PtAg3 (space group Pm-3m) by DFT-PBEsol -> cell volume (Z = 1) 64.34 Å³
cubic Pt3Hf3Sb4 (space group I-43d) by DFT (r2SCAN) -> unit cell volume (40 atoms) 831.2 Å³
cubic Ta2C (space group Fd-3m) by DFT (r2SCAN) -> cell volume V (Z = 16) 665.6 Å³, volume per atom 13.87 Å³
Mo2S3Te (space group P3m1) by PBE+D3(BJ) -> cell volume V 112.7 Å³, number of formula units Z 1, volume per atom 18.78 Å³
Al2O3 (space group Pnma) by rigid-ion Morse (force field) (remark: doubtful: it relaxed to a cell whose proportions differ from the given one's by over 8%) -> cell volume V (20 atoms) 183.1 Å³
orthorhombic SnMg2O4 (space group Pbam) by SevenNet-0 (machine-learned potential) -> conventional cell volume 161.3 Å³, number of atoms in the cell 14, volume per atom 11.52 Å³
orthorhombic AlLaC (space group Cmcm) by PET-MAD-S 1.6 (machine-learned potential) -> conventional cell volume 221.9 Å³, number of formula units Z 4
trigonal Al3PdAg2 (space group P3m1) by EAM (force field) (remark: doubtful: it relaxed to a cell whose proportions differ from the given one's by over 8%) -> unit cell volume (6 atoms) 98.95 Å³, volume per atom 16.49 Å³